{"compound": "La2PtBiSb", "space_group": "P-6m2, hexagonal", "method": "G₀W₀@HSE06 with spin-orbit coupling", "inversion energy by G0W0 (negative if inverted) [eV]": -0.32, "margin of the class by G0W0 [eV]": 0.32, "lasting inversion energy by G0W0 [eV]": -0.32}